1. C12H14Cl4N2O2U in P-1, No. 2: r²SCAN+rVV10 shear modulus 6.0 GPa, Young's modulus 16.1 GPa, Poisson ratio 0.35, density 2.38 g/cm³, hydrostatic bulk modulus 15.7 GPa, universal anisotropy index 7.7
2. GdRh2Si2 in I4/mmm, No. 139: r2SCAN meta-GGA shear modulus 99.8 GPa, Young's modulus 248 GPa, Poisson ratio 0.24, density 8.48 g/cm³, hydrostatic bulk modulus 162 GPa, universal anisotropy index 0.17